Calculated properties

La2Cu2ZnSn (Pc, No. 7) by PET-OMat-S (machine-learned potential) → unit-cell volume 277.9 Å³, number of formula units Z 2, volume per atom 23.16 Å³
KCuS (Cmcm, No. 63) by r2SCAN+rVV10 → unit-cell volume 317.3 Å³, number of atoms in the cell 12, volume per atom 26.44 Å³
InAl2AsSb2 (Cm, No. 8) by r²SCAN → unit-cell volume 348.8 Å³, number of atoms in the cell 12
Ta7Cr (Cmmm, No. 65) by MS1 → unit-cell volume (Z = 2) 269.9 Å³
In5GaP6 (P31m) by GGA-PBE → unit-cell volume 305.2 Å³, number of atoms in the cell 12
TiMoSi2 (C2/m) by GGA-PBEsol → unit-cell volume (Z = 2) 113.2 Å³
BaSrTeSe (R3m) by r2SCAN+rVV10 → unit-cell volume (hexagonal axes) 437.6 Å³, number of formula units Z 3
diamond cubic Si (Fd-3m, No. 227) by GGA-PBEsol → unit-cell volume 160.2 Å³, number of atoms in the cell 8, volume per atom 20.03 Å³